Simulation summary

Rb3TaTe4 (P-421c) by PBE => magnetic moment 0.00 μB/formula unit
CuV2O6 (P-1) by optB86b-vdW+U => net moment 1.00 μB/formula unit
Sn3Ge5 (No. 40) by r2SCAN => magnetic moment 0.00 μB per formula unit
BaCd17Zn18Se36 (No. 121) by HSEsol => magnetic moment 0.00 μB per formula unit